{"formula": "Ba2BiSbTe5", "sg": "Cmc21, #36", "xc": "r²SCAN+rVV10", "E_F-referenced center of mass of the occupied Sb 5s partial DOS [eV]": -9.55, "Sb 5p orbital occupancy per atom": 2.8, "Te 5s orbital occupancy per atom": 1.9, "E_F-referenced center of mass of the occupied Te 5s partial DOS [eV]": -11.37, "Te 5p orbital occupancy per atom": 4.8, "E_F-referenced center of mass of the occupied Te 5p partial DOS [eV]": -2.85}
{"formula": "CrSnSe3", "sg": "R-3, #148", "xc": "r²SCAN", "E_F-referenced center of mass of the occupied Se 4p partial DOS [eV]": -3.20}
{"formula": "Ba4SnBi4", "sg": "P42/nmc", "xc": "r²SCAN+rVV10", "E_F-referenced center of mass of the occupied Bi 6s partial DOS [eV]": -10.23, "Bi 6p orbital occupancy per atom": 4.4, "E_F-referenced center of mass of the occupied Bi 6p partial DOS [eV]": -1.40}
{"formula": "CuSnTe2", "sg": "P2/m", "xc": "r²SCAN+rVV10", "E_F-referenced center of mass of the occupied Te 5s partial DOS [eV]": -11.46, "Te 5p orbital occupancy per atom": 4.4, "E_F-referenced center of mass of the occupied Te 5p partial DOS [eV]": -2.95}
{"formula": "La6BiSb3Te2", "sg": "C2/m, #12", "xc": "r²SCAN+rVV10", "E_F-referenced center of mass of the occupied Bi 6p partial DOS [eV]": -2.16, "Sb 5s orbital occupancy per atom": 1.5, "E_F-referenced center of mass of the occupied Sb 5s partial DOS [eV]": -9.19, "Sb 5p orbital occupancy per atom": 3.7, "E_F-referenced center of mass of the occupied Sb 5p partial DOS [eV]": -2.37, "Te 5s orbital occupancy per atom": 1.6}